Computed values

Ti₁₃In₃ (Amm2) | r²SCAN | average Bader charge of Ti 0.28 e | average Bader charge of In -1.20 e
V₅W₄Mo (P4/mmm) | r²SCAN | average Bader charge of V 0.72 e | average Bader charge of W -0.75 e | average Bader charge of Mo -0.59 e
K₂PdI₄ (I4/mmm) | r²SCAN+rVV10 | average Bader charge of K 0.84 e | average Bader charge of Pd 0.17 e | average Bader charge of I -0.46 e
FeCrF6 (R-3) | r²SCAN+U | average Bader charge of Fe 2.18 e | average Bader charge of Cr 2.11 e | average Bader charge of F -0.72 e
ScAgZn₁₁ (C2/m) | r²SCAN | average Bader charge of Sc 1.53 e | average Bader charge of Ag -0.57 e | average Bader charge of Zn -0.09 e
Ca₂Ag₃Zn (Fmmm) | r²SCAN | average Bader charge of Ca 1.40 e | average Bader charge of Ag -0.82 e | average Bader charge of Zn -0.34 e
Y₃AuGe₃ (C2/m) | r²SCAN | average Bader charge of Y 1.60 e | average Bader charge of Au -1.23 e | average Bader charge of Ge -1.19 e
Mg₂Cu₆As₅ (I4/mmm) | r²SCAN | average Bader charge of Mg 1.66 e | average Bader charge of Cu 0.19 e | average Bader charge of As -0.90 e
HgAs₂ (C2/m) | r²SCAN+rVV10 | average Bader charge of Hg 0.07 e | average Bader charge of As -0.03 e
K₂CaYbBi₂ (P-4m2) | r²SCAN+rVV10 | average Bader charge of K 0.76 e | average Bader charge of Ca 1.34 e | average Bader charge of Yb 1.21 e | average Bader charge of Bi -2.03 e
Ta₄MoS₈ (P-3m1) | r²SCAN+rVV10 | average Bader charge of Ta 1.73 e | average Bader charge of Mo 1.03 e | average Bader charge of S -1.00 e
ScAsS (P4/nmm) | r²SCAN | average Bader charge of Sc 1.79 e | average Bader charge of As -0.51 e | average Bader charge of S -1.28 e
Na₂CeVF₈ (P2/m) | r²SCAN+U | average Bader charge of Na 0.91 e | average Bader charge of Ce 2.36 e | average Bader charge of V 2.13 e | average Bader charge of F -0.79 e
MgMn₃O(PO₄)₃ (P2₁/m) | r²SCAN+U | average Bader charge of Mg 1.80 e | average Bader charge of Mn 1.91 e | average Bader charge of P 3.89 e | average Bader charge of O -1.48 e
Sr₂CaTe₃ (P-3m1) | r²SCAN+rVV10 | average Bader charge of Sr 1.48 e | average Bader charge of Ca 1.49 e | average Bader charge of Te -1.48 e
Ca₃Pd₂Ga₄ (C2/m) | r²SCAN | average Bader charge of Ca 1.39 e | average Bader charge of Pd -1.10 e | average Bader charge of Ga -0.49 e
Zr2CoP2 (P63/mmc) | r²SCAN | average Bader charge of Zr 1.70 e | average Bader charge of Co -0.38 e | average Bader charge of P -1.51 e
Rb₄Y₃PuO₈ (R-3m) | r²SCAN+U | average Bader charge of Rb 0.80 e | average Bader charge of Y 2.17 e | average Bader charge of Pu 2.01 e | average Bader charge of O -1.47 e
Sc₃Ni₂Ag₃ (P-62m) | r²SCAN | average Bader charge of Sc 1.55 e | average Bader charge of Ni -1.22 e | average Bader charge of Ag -0.74 e
LaIrIn₄ (Cmcm) | r²SCAN | average Bader charge of La 1.45 e | average Bader charge of Ir -1.51 e | average Bader charge of In 0.02 e
LaRhPtAs2 (P4/nmm) | r²SCAN | average Bader charge of La 1.64 e | average Bader charge of Rh -0.43 e | average Bader charge of Pt -0.86 e | average Bader charge of As -0.18 e
V5Ir4Pd (P4/mmm) | r²SCAN | average Bader charge of V 1.14 e | average Bader charge of Ir -1.19 e | average Bader charge of Pd -0.93 e
C12H19NO7 (P21) | r²SCAN+rVV10 | average Bader charge of C 0.62 e | average Bader charge of H 0.11 e | average Bader charge of O -1.16 e | average Bader charge of N -1.30 e
TaF₅ (C2/m) | r²SCAN+rVV10 | average Bader charge of Ta 3.28 e | average Bader charge of F -0.66 e
Sr₂AgGa₂ (Amm2) | r²SCAN | average Bader charge of Sr 1.31 e | average Bader charge of Ag -0.81 e | average Bader charge of Ga -0.90 e
Eu₃Ga₂P₄ (C2/c) | r²SCAN | average Bader charge of Eu 1.39 e | average Bader charge of Ga 0.77 e | average Bader charge of P -1.43 e
NbMnNiPt (Pmmm) | r²SCAN | average Bader charge of Nb 1.17 e | average Bader charge of Mn 0.45 e | average Bader charge of Ni -0.29 e | average Bader charge of Pt -1.32 e
Ti₆Co₂Ir (Immm) | r²SCAN | average Bader charge of Ti 1.08 e | average Bader charge of Co -1.79 e | average Bader charge of Ir -2.92 e
MnCmO₄ (I4₁/amd) | r²SCAN+U | average Bader charge of Mn 1.99 e | mean net atomic charge of curium from Bader analysis 2.24 e | average Bader charge of O -1.06 e
C₆H₁₈N₄O₆ (P2₁/c) | r²SCAN+rVV10 | average Bader charge of C 0.12 e | average Bader charge of H 0.19 e | average Bader charge of O -0.58 e | average Bader charge of N -0.15 e
C₁₃H₁₆S₅ (P2₁) | r²SCAN+rVV10 | average Bader charge of C -0.11 e | average Bader charge of H 0.02 e | average Bader charge of S 0.24 e
double perovskite La₂NiTiO₆ | r²SCAN+U | average Bader charge of La 2.16 e | average Bader charge of Ni 1.33 e | average Bader charge of Ti 2.34 e | average Bader charge of O -1.33 e